Simulation summary

Compound  Space group  Case  experimental value  Functional  Remark  Result
LiGaSi2O6 clinopyroxene  C2/c, monoclinic  oxygen-site vacancy (VO), site 8f at 0.13 0.26 0.67  -  r2SCAN with HSE06 band edges  further charges may be stable; The perfect crystal gains by a distortion that a defect or a carrier set off in another calculation, so it is probably unstable at 0 K, and these numbers are for the undistorted form  transition level ε(0/2+) measured from the VBM 3.65 eV; transition level ε(0/2+) measured down from the CBM 2.86 eV
B2 LaMg  Pm-3m  -  formation enthalpy = -24.3 kJ/mol, or -0.126 eV/atom (β-brass type, 292 K)  rev-vdW-DF2  -  ΔEf -0.1 eV per atom
Mg2InSn3  P4/mmm, tetragonal  -  -  r2SCAN meta-GGA  -  reflectivity for light of wavelength 450 nm 82 %; reflectivity for light of wavelength 550 nm 85 %; reflectivity for light of wavelength 633 nm 84 %; reflectivity for light of wavelength 650 nm 83 %
Si2O3F2  R-3m, rhombohedral  -  -  r2SCAN meta-GGA  -  average volume per atom 14 Å^3/atom
SrSnF6  P312  -  -  r2SCAN shifted to the HSE06 gap  -  direct absorption onset at α = 1 μm⁻¹ 8.29 eV; calculated absorption onset energy minus bandgap 0.25 eV; direct absorption onset at α = 10 μm⁻¹ 8.70 eV; direct absorption coefficient at 589 nm 0.00 per μm; ideal solar cell efficiency for a 0.5 μm thick absorber with direct absorption only 0.0 %
WPt  P-1, triclinic  -  -  GGA-PBEsol  -  calculated bandgap 0.0 eV
CuAuSe4  P21/m, monoclinic  hole carriers  -  r2SCAN with spin–orbit coupling  The undoped crystal's own electrons and holes change the coefficient by 10 μV/K or more up to 10¹⁹ per cm³ at 300 K, up to 10²⁰ at 600 K and up to 10²⁰ at 900 K, and the second set's often at heavier doping and lower temperature too. Those values, of which some even have their sign reversed, hang on the gap, and on giving electrons and holes the same relaxation time. r2SCAN usually makes a gap too narrow. HSE06 gives these bands a gap of 0.52 eV  S at carrier concentration 1e+18 cm⁻³ and T = 900 K -39 μV/K; S at carrier concentration 1e+19 cm⁻³ and T = 900 K -13 μV/K; S at carrier concentration 1e+20 cm⁻³ and T = 900 K 150 μV/K; S at carrier concentration 1e+21 cm⁻³ and T = 900 K 101 μV/K
C16H16CdN6O8  P-1, triclinic  -  -  r2SCAN+rVV10  -  energy above the hull (EAH) 371 meV/atom; cohesive energy of the solid 4.78 eV per atom; density ρ 2.07 g cm⁻³
Pt2SnO6  C2/m, monoclinic  -  -  r2SCAN+rVV10  -  stiffness coefficient c44 69.3 GPa; stiffness coefficient c55 86.2 GPa; stiffness coefficient c66 86.6 GPa; stiffness coefficient c15 78.9 GPa; stiffness coefficient c25 28.3 GPa; stiffness coefficient c35 76.3 GPa
C6H4Cl2O2S  P21/c, monoclinic  -  -  r2SCAN+rVV10  -  electron effective mass m* 1.90 mₑ
RbOsBr6  R-3m  -  -  r2SCAN+rVV10  -  valence-band separation Ev1 − Ev2 within the VBM spin channel 0.29 eV
V2CrRu  Fm-3m, cubic  -  -  r2SCAN meta-GGA  -  nearest-neighbour V–Cr distance 2.57 Å; nearest-neighbour V–Ru distance 2.57 Å
LaAg5  P6/mmm, hexagonal  -  -  r2SCAN meta-GGA  -  bulk modulus K 84 GPa
ordered Ba0.5Sr0.5InSb  P-3m1, trigonal  on the lattice of BaSrAg2Sb2  -  HSE06 hybrid DFT  -  calculated bandgap 0.0 eV
BeFe2Br8  P1  -  -  r2SCAN+U+rVV10  -  density-of-states mass of conduction electrons 14 mₑ; Nc at room temperature 1.3e+21 per cm³; energy distance to the next-lowest conduction band with the same spin orientation 0.04 eV; hole eff. mass 5.5 mₑ; density-of-states mass md* for holes 4.4 mₑ; effective valence band density of states (300 K) 2.3e+20 per cm³
La4Ti3O12  R-3, rhombohedral  -  -  r2SCAN meta-GGA  -  energy of the self-trapped electron level below the conduction band edge 1.27 eV; energy gain on self-trapping of an excess electron 0.50 eV
Ta5S8  C2/m, monoclinic  at 1.5 GPa  -  rev-vdW-DF2  -  average DOS within approximately ±0.4 eV of the Fermi level 0.352 states/eV per atom
Au (111) bonded to CoSi (001)  -  -  -  r2SCAN+rVV10  -  work of separation 2.52 J/m^2; effective work of adhesion min(W_sep, 2γ_metal) 2.45 J/m^2; film–substrate separation 1.96 Å
YRuIn2  Cmcm  -  -  r2SCAN meta-GGA  -  optical absorption per unit volume of a small spherical particle in water between 400 and 700 nm 12 μm²/μm³; optical absorption per unit volume of a small spherical particle in water between 700 and 1350 nm 6.5 μm²/μm³
Y6Zn2S3  C2/m, monoclinic  -  -  r2SCAN meta-GGA  -  nearest-neighbour Y–S distance 2.75 Å; nearest-neighbour Y–Zn distance 2.87 Å
CrFeIr2  P4/mmm, tetragonal  -  -  r2SCAN meta-GGA  -  magnitude of the Cr spin magnetic moment with spin-orbit coupling 2.67 μ_B; magnitude of the Fe spin magnetic moment with spin-orbit coupling 3.08 μ_B
RbPmMgBr6  P-31c  -  -  r2SCAN+rVV10  -  average volume of rubidium atoms by Bader partitioning 29.6 Å^3; average volume of promethium atoms by Bader partitioning 18.9 Å^3; average volume of magnesium atoms by Bader partitioning 6.0 Å^3; average volume of bromine atoms by Bader partitioning 43.1 Å^3
Fe2Ni  C2/m, monoclinic  -  -  r2SCAN meta-GGA  -  average volume per atom 11 Å^3/atom
ordered In1.5Ga0.5F3  Fmmm, orthorhombic  -  -  HSE06 with spin–orbit coupling  -  intrinsic S at 900 K -347 μV/K
YMgZn  P63/mmc  -  -  r2SCAN meta-GGA  -  main component Vzz of the EFG tensor at Zn -1.14 ×10²¹ V/m²; EFG asymmetry parameter η at the Zn site 0.00; Zn quadrupolar coupling constant CQ (absolute value) 3.35 MHz; position of the highest-frequency peak in the zinc NQR spectrum 1.01 MHz
BaCa(CO3)2  P21/m  -  -  r2SCAN+U, at the ground state's structure  -  estimated energy separation from the Ce³⁺ 5d state to the conduction band minimum 1.70 eV
AcAsSe  P4/nmm, tetragonal  -  -  r2SCAN+rVV10  -  average volume per atom 28 Å^3/atom
La3Ti20N30  P2/m  -  -  r2SCAN meta-GGA  -  average volume per atom 12 Å^3/atom
HfAuCl6  P-1, triclinic  -  -  rVV10  -  bulk modulus K 26 GPa
Dy2O2(SO4)  C2/c, monoclinic  electron transport  -  r2SCAN with spin–orbit coupling  -  S at carrier concentration 1e+18 cm⁻³ and T = 900 K -666 μV/K; S at carrier concentration 1e+19 cm⁻³ and T = 900 K -468 μV/K; S at carrier concentration 1e+20 cm⁻³ and T = 900 K -274 μV/K; S at carrier concentration 1e+21 cm⁻³ and T = 900 K -99 μV/K
WCo2Ga  P4/mmm, tetragonal  neutral gallium on the tungsten site (GaW), 32-atom cell, from the pure elements  -  HSE06 hybrid DFT  doubtful: it includes the strain energy of another functional's geometry  E_f 0.2 eV
RuCu2Al2  Cm, monoclinic  -  -  GGA-PBEsol  without LO-TO splitting  highest-frequency Γ mode without LO–TO splitting 371 cm⁻¹